Crystal & Symmetry & Theory & Result \\
\hline
InAgGeTe$_{4}$ & I$\bar{4}$ & r2SCAN+rVV10 & electrons per atom (filled shells, Ag 4d) 9.9; band centre from the valence band top (filled shells, Ag 4d) -3.81 eV; electrons per atom (filled shells, In 5s) 1.1; band centre from the valence band top (filled shells, In 5s) -6.04 eV; electrons per atom (filled shells, In 5p) 1.8; electrons per atom (filled shells, Ge 4s) 1.4 \\
TiRb$_{3}$F$_{7}$ & P4/mbm & DFT (r2SCAN) & electrons per atom (filled shells, Rb 4p) 6.0; band centre from the valence band top (filled shells, Rb 4p) -7.98 eV; electrons per atom (filled shells, Ti 3d) 1.8; band centre from the valence band top (filled shells, Ti 3d) -4.24 eV; electrons per atom (filled shells, F 2p) 5.6; band centre from the valence band top (filled shells, F 2p) -2.77 eV \\
SrAg2InSn & Imm2 & DFT (r2SCAN) & electrons per atom (filled shells, Ag 4d) 9.8; band centre from the Fermi level (filled shells, Ag 4d) -4.92 eV; electrons per atom (filled shells, In 5s) 1.4; band centre from the Fermi level (filled shells, In 5s) -5.50 eV; electrons per atom (filled shells, In 5p) 2.5; band centre from the Fermi level (filled shells, In 5p) -2.66 eV \\
Ni$_{3}$TlK$_{2}$F$_{12}$ & R$\bar{3}$m & r2SCAN+U & electrons per atom (filled shells, Ni 3d) 8.0; band centre from the Fermi level (filled shells, Ni 3d) -2.38 eV; electrons per atom (filled shells, F 2p) 5.7; band centre from the Fermi level (filled shells, F 2p) -3.24 eV \\
LuAg$_{2}$NaF$_{8}$ & I422 & DFT (r2SCAN) & electrons per atom (filled shells, F 2p) 5.6; band centre from the valence band top (filled shells, F 2p) -3.04 eV \\
GaZnMg$_{6}$ & I4/mmm & DFT (r2SCAN) & electrons per atom (filled shells, Zn 3d) 10; band centre from the Fermi level (filled shells, Zn 3d) -7.66 eV; electrons per atom (filled shells, Ga 4s) 1.7; band centre from the Fermi level (filled shells, Ga 4s) -6.34 eV; electrons per atom (filled shells, Ga 4p) 3.7; band centre from the Fermi level (filled shells, Ga 4p) -2.83 eV \\
Pt$_{2}$PdSc & P4/mmm & DFT (r2SCAN) & electrons per atom (filled shells, Sc 3d) 1.8; band centre from the Fermi level (filled shells, Sc 3d) -2.89 eV; electrons per atom (filled shells, Pd 4d) 9.3; band centre from the Fermi level (filled shells, Pd 4d) -2.99 eV; electrons per atom (filled shells, Pt 5d) 9.0; band centre from the Fermi level (filled shells, Pt 5d) -3.15 eV \\
lanthanum orthoferrite (FeLaO$_{3}$) & - & r2SCAN+U & electrons per atom (filled shells, O 2p) 5.0; band centre from the valence band top (filled shells, O 2p) -2.47 eV \\
GaZnAg & I4mm & DFT (r2SCAN) & electrons per atom (filled shells, Ag 4d) 9.8; band centre from the Fermi level (filled shells, Ag 4d) -5.58 eV; electrons per atom (filled shells, Zn 3d) 10; band centre from the Fermi level (filled shells, Zn 3d) -7.84 eV; electrons per atom (filled shells, Ga 4s) 1.5; band centre from the Fermi level (filled shells, Ga 4s) -6.27 eV \\
Zr$_{3}$ScF$_{15}$ & R$\bar{3}$c & DFT (r2SCAN) & electrons per atom (filled shells, Sc 3d) 1.0; band centre from the valence band top (filled shells, Sc 3d) -2.11 eV; electrons per atom (filled shells, Zr 4d) 1.4; band centre from the valence band top (filled shells, Zr 4d) -3.26 eV; electrons per atom (filled shells, F 2p) 5.5; band centre from the valence band top (filled shells, F 2p) -1.71 eV \\
C$_{15}$H$_{16}$N$_{2}$O$_{2}$ & P$\bar{1}$ & r2SCAN+rVV10 & electrons per atom (filled shells, N 2p) 3.9; band centre from the valence band top (filled shells, N 2p) -5.81 eV \\
Ti$_{4}$CO & I4$_{1}$md & DFT (r2SCAN) & electrons per atom (filled shells, Ti 3d) 2.8; band centre from the Fermi level (filled shells, Ti 3d) -1.95 eV; electrons per atom (filled shells, C 2p) 3.4; band centre from the Fermi level (filled shells, C 2p) -3.86 eV; electrons per atom (filled shells, O 2p) 4.9; band centre from the Fermi level (filled shells, O 2p) -7.70 eV \\